Li4Pr3Ge4 [Immm] by r2SCAN => Li-site Vzz 0.05 ×10²¹ V/m², η of the EFG at Li 0.43, modulus of the lithium nuclear quadrupole coupling e²Qq/h 0.050 MHz, highest Li NQR frequency 0.026 MHz
TlHg2UF6 [Fm-3m] by r²SCAN+U => Tl-site Vzz 0.00 ×10²¹ V/m², Hg-site Vzz 0.00 ×10²¹ V/m², U-site Vzz 0.00 ×10²¹ V/m², F-site Vzz 4.75 ×10²¹ V/m², η of the EFG at F 0.00
Co3InSnS2 [R-3m] by r2SCAN => Co-site Vzz 3.31 ×10²¹ V/m², η of the EFG at Co 0.32, modulus of the cobalt nuclear quadrupole coupling e²Qq/h 33.6 MHz, highest Co NQR frequency 7.12 MHz, In-site Vzz -27.1 ×10²¹ V/m², η of the EFG at In 0.00
CuGa2AsTe2 [I-4m2, No. 119] by r²SCAN+rVV10 => Cu-site Vzz -1.37 ×10²¹ V/m², η of the EFG at Cu 0.00, modulus of the copper nuclear quadrupole coupling e²Qq/h 7.30 MHz, highest Cu NQR frequency 3.65 MHz, Ga-site Vzz -2.04 ×10²¹ V/m², η of the EFG at Ga 0.52
TlAgTiTe3 [P21/m, No. 11] by r²SCAN+rVV10 => Tl-site Vzz 6.02 ×10²¹ V/m², η of the EFG at Tl 0.27, Ag-site Vzz -0.80 ×10²¹ V/m², η of the EFG at Ag 0.67, Ti-site Vzz -2.27 ×10²¹ V/m², η of the EFG at Ti 0.04
C5H7Cl2N5O [Pnma, No. 62] by r²SCAN+rVV10 => O-site Vzz -15.0 ×10²¹ V/m², η of the EFG at O 0.23, modulus of the oxygen nuclear quadrupole coupling e²Qq/h 9.26 MHz, highest O NQR frequency 2.75 MHz
Nb3AuC [Cmcm, No. 63] by r2SCAN => C-site Vzz 0.38 ×10²¹ V/m²
C26H39Cl2N2O4Sc [C2, No. 5] by r²SCAN+rVV10 => N-site Vzz 4.58 ×10²¹ V/m², η of the EFG at N 0.86, modulus of the nitrogen nuclear quadrupole coupling e²Qq/h 2.26 MHz, highest N NQR frequency 2.19 MHz, Sc-site Vzz 2.76 ×10²¹ V/m², η of the EFG at Sc 0.85
Fr2HgPoS [P21/m] by r²SCAN+rVV10 => Po-site Vzz -75.2 ×10²¹ V/m², η of the EFG at Po 0.99, S-site Vzz 14.9 ×10²¹ V/m², η of the EFG at S 0.24, modulus of the sulfur nuclear quadrupole coupling e²Qq/h 25.0 MHz, highest S NQR frequency 12.6 MHz
Cs2NaTiF6 [C2/m, No. 12] by r²SCAN+U => Na-site Vzz -0.27 ×10²¹ V/m², η of the EFG at Na 0.83, modulus of the sodium nuclear quadrupole coupling e²Qq/h 0.672 MHz, highest Na NQR frequency 0.373 MHz
Ta3GeB [Cmcm, No. 63] by r2SCAN => Ge-site Vzz -2.41 ×10²¹ V/m², η of the EFG at Ge 0.47, modulus of the germanium nuclear quadrupole coupling e²Qq/h 11.4 MHz, highest Ge NQR frequency 1.87 MHz, B-site Vzz -0.34 ×10²¹ V/m², η of the EFG at B 0.12
AgAu2 [Pnma, No. 62] by r2SCAN => Ag-site Vzz -1.14 ×10²¹ V/m², η of the EFG at Ag 0.24
TiCrAg [P4/nmm, No. 129] by r2SCAN => Ti-site Vzz 0.41 ×10²¹ V/m², η of the EFG at Ti 0.00, modulus of the titanium nuclear quadrupole coupling e²Qq/h 2.45 MHz, highest Ti NQR frequency 0.525 MHz, Cr-site Vzz 0.54 ×10²¹ V/m², η of the EFG at Cr 0.00
MgNi2Fe3Sb(PO4)6 [P1, No. 1] by r²SCAN+U => Mg-site Vzz -2.39 ×10²¹ V/m², η of the EFG at Mg 0.66, modulus of the magnesium nuclear quadrupole coupling e²Qq/h 11.5 MHz, highest Mg NQR frequency 3.23 MHz, Sb-site Vzz -4.14 ×10²¹ V/m², η of the EFG at Sb 0.38
ScFe2Ga2C [P4/mmm, No. 123] by r2SCAN => Sc-site Vzz -0.73 ×10²¹ V/m², η of the EFG at Sc 0.43, modulus of the scandium nuclear quadrupole coupling e²Qq/h 3.89 MHz, highest Sc NQR frequency 0.818 MHz, Fe-site Vzz 3.72 ×10²¹ V/m², η of the EFG at Fe 0.87
Hf2Pd3Zn2 [C2/m] by r2SCAN => Hf-site Vzz 18.6 ×10²¹ V/m², η of the EFG at Hf 0.11, modulus of the hafnium nuclear quadrupole coupling e²Qq/h 1516 MHz, highest Hf NQR frequency 325 MHz, Zn-site Vzz -3.98 ×10²¹ V/m², η of the EFG at Zn 0.42
MgIrGe2 [Cmcm] by r2SCAN => Mg-site Vzz -2.94 ×10²¹ V/m², η of the EFG at Mg 0.98, modulus of the magnesium nuclear quadrupole coupling e²Qq/h 14.1 MHz, highest Mg NQR frequency 3.75 MHz, Ge-site Vzz 8.47 ×10²¹ V/m², η of the EFG at Ge 0.26
mawsonite Cu6Fe2SnS8 by r2SCAN => Sn-site Vzz -0.071 ×10²¹ V/m², η of the EFG at Sn 0.00
Ba3PtAg2 [P2/m] by r2SCAN => Ag-site Vzz -6.69 ×10²¹ V/m², η of the EFG at Ag 0.52
RbNa2Tl3Cl6 [C2/m, No. 12] by r²SCAN+rVV10 => Rb-site Vzz 4.37 ×10²¹ V/m², η of the EFG at Rb 0.91, modulus of the rubidium nuclear quadrupole coupling e²Qq/h 14.1 MHz, highest Rb NQR frequency 7.96 MHz, Na-site Vzz -0.62 ×10²¹ V/m², η of the EFG at Na 0.37
Nd3FeGaS7 [P63] by r2SCAN => Fe-site Vzz 15.5 ×10²¹ V/m², η of the EFG at Fe 0.09, Ga-site Vzz -0.42 ×10²¹ V/m², η of the EFG at Ga 0.34, modulus of the gallium nuclear quadrupole coupling e²Qq/h 1.75 MHz, highest Ga NQR frequency 0.894 MHz
Ti2CuSn [P4/mmm, No. 123] by r2SCAN => Ti-site Vzz -2.46 ×10²¹ V/m², η of the EFG at Ti 0.19, modulus of the titanium nuclear quadrupole coupling e²Qq/h 14.7 MHz, highest Ti NQR frequency 3.14 MHz, Cu-site Vzz -4.96 ×10²¹ V/m², η of the EFG at Cu 0.00
Rb2RhF5 [P4/mmm, No. 123] by r2SCAN => Rb-site Vzz 3.00 ×10²¹ V/m², η of the EFG at Rb 0.66, modulus of the rubidium nuclear quadrupole coupling e²Qq/h 9.67 MHz, highest Rb NQR frequency 5.17 MHz, Rh-site Vzz 12.9 ×10²¹ V/m², η of the EFG at Rh 0.00
CaYMg14 [P-6m2, No. 187] by r2SCAN => Ca-site Vzz 1.50 ×10²¹ V/m², η of the EFG at Ca 0.00, modulus of the calcium nuclear quadrupole coupling e²Qq/h 1.48 MHz, highest Ca NQR frequency 0.318 MHz, Y-site Vzz 3.14 ×10²¹ V/m², η of the EFG at Y 0.00
Sr2Pd2Ag [Immm, No. 71] by r2SCAN => Sr-site Vzz 4.44 ×10²¹ V/m², η of the EFG at Sr 0.77, modulus of the strontium nuclear quadrupole coupling e²Qq/h 32.7 MHz, highest Sr NQR frequency 5.18 MHz, Pd-site Vzz 12.1 ×10²¹ V/m², η of the EFG at Pd 0.72
Sc5Mn2C7 [Cmmm] by r2SCAN => Mn-site Vzz -7.82 ×10²¹ V/m², η of the EFG at Mn 0.33, modulus of the manganese nuclear quadrupole coupling e²Qq/h 62.4 MHz, highest Mn NQR frequency 18.3 MHz
TlLaCr2O8 [P4/nnc] by r2SCAN => Tl-site Vzz 6.55 ×10²¹ V/m², η of the EFG at Tl 0.00, La-site Vzz 7.79 ×10²¹ V/m², η of the EFG at La 0.00, modulus of the lanthanum nuclear quadrupole coupling e²Qq/h 38.8 MHz, highest La NQR frequency 8.32 MHz
Y2Cu2Si [C2/c, No. 15] by r2SCAN => Si-site Vzz -0.49 ×10²¹ V/m²
PbAu2S4 [I41/a, No. 88] by r2SCAN => Pb-site Vzz 6.70 ×10²¹ V/m², η of the EFG at Pb 0.00, S-site Vzz -15.7 ×10²¹ V/m², η of the EFG at S 0.67, modulus of the sulfur nuclear quadrupole coupling e²Qq/h 26.4 MHz, highest S NQR frequency 14.2 MHz
RbKAs2P [Fmmm, No. 69] by r²SCAN+rVV10 => Rb-site Vzz 3.45 ×10²¹ V/m², η of the EFG at Rb 0.55, modulus of the rubidium nuclear quadrupole coupling e²Qq/h 11.1 MHz, highest Rb NQR frequency 5.85 MHz, K-site Vzz 1.13 ×10²¹ V/m², η of the EFG at K 0.04
Ac(OH)2Br [P21/m, No. 11] by r2SCAN => Ac-site Vzz 26.5 ×10²¹ V/m², η of the EFG at Ac 0.22, Br-site Vzz 4.71 ×10²¹ V/m², η of the EFG at Br 0.35, modulus of the bromine nuclear quadrupole coupling e²Qq/h 35.2 MHz, highest Br NQR frequency 17.9 MHz
Mn2IBr3 [P-3m1] by r²SCAN+U+rVV10 => I-site Vzz 1.20 ×10²¹ V/m², η of the EFG at I 0.00, modulus of the iodine nuclear quadrupole coupling e²Qq/h 19.9 MHz, highest I NQR frequency 5.97 MHz, Br-site Vzz -4.41 ×10²¹ V/m², η of the EFG at Br 0.48